DFT results

AgCuAl2Te4 [No. 121] by HSE06+D3 → conventional cell volume 442.6 Å³, number of formula units Z 2
K2PdF6 [P-3m1] by r²SCAN+rVV10 → conventional cell volume (9 atoms) 126.0 Å³
TlTiSbO6 [No. 149] by r²SCAN+U+rVV10 → conventional cell volume 109.4 Å³, number of formula units Z 1, volume per atom 12.16 Å³
HfSi2O6 [No. 21] by DFT-PBE → conventional cell volume (Z = 2) 306.5 Å³
Ta4NiAs [No. 97] by DFT-r2SCAN → conventional cell volume (12 atoms) 192.0 Å³, volume per atom 16.00 Å³
palladium(II) selenide [No. 131] by DFT-r2SCAN → conventional cell volume 87.48 Å³, number of formula units Z 2
TiNi2Si3 [No. 139] by DFT-PBEsol → conventional cell volume (24 atoms) 316.3 Å³
LaFeC2 [No. 9] by DFT (LDA) (remark: doubtful) → conventional cell volume 205.6 Å³, number of atoms in the cell 16
SrBe2N2 [No. 140] by DFT-PBE → conventional cell volume 240.8 Å³, number of atoms in the cell 20
δ3-molybdenum mononitride by PBE0 → conventional cell volume 157.3 Å³, number of atoms in the cell 16
RbHfF5 [Pnma] by DFT-r2SCAN → conventional cell volume 491.1 Å³, number of formula units Z 4
CdZnS4 [No. 81] by DFT-r2SCAN → conventional cell volume (6 atoms) 130.9 Å³
Ag7Ni [No. 12] by DFT-r2SCAN → conventional cell volume 262.3 Å³, number of atoms in the cell 16, volume per atom 16.40 Å³
7M weberite calcium pyrotantalate by r²SCAN+D3 → conventional cell volume 3933 Å³, number of formula units Z 28
Sc4Fe3Ru [No. 229] by DFT-PBEsol → conventional cell volume 241.9 Å³, number of atoms in the cell 16
Y4SiAs2Se [No. 119] by DFT-r2SCAN → conventional cell volume 393.9 Å³, number of atoms in the cell 16, volume per atom 24.62 Å³
BiAs2Te3I3 [P31m] by DFT-r2SCAN → conventional cell volume (Z = 1) 328.6 Å³
hexagonal close-packed rhenium by PET-OMAD-S (machine-learned potential) → conventional cell volume 29.12 Å³, number of atoms in the cell 2
CaMg2Te3 [C2/m] by PET-OMAD-S (machine-learned potential) → conventional cell volume 328.8 Å³, number of formula units Z 2
HoNi4S7 [Pmmn] by DFT-PBE → conventional cell volume 409.7 Å³, number of atoms in the cell 24
PdNiGaAl [No. 99] by MS0 → conventional cell volume 51.66 Å³, number of atoms in the cell 4
TaW2MoN4 [No. 38] by PET-OMat-S (machine-learned potential) → conventional cell volume (Z = 2) 167.7 Å³
SrGeOSe2 [No. 19] by DFT-r2SCAN → conventional cell volume 498.4 Å³, number of formula units Z 4, volume per atom 24.92 Å³
Sr2Pt3Cu [No. 166] by DFT-r2SCAN → conventional cell volume (hexagonal axes, Z = 3) 350.3 Å³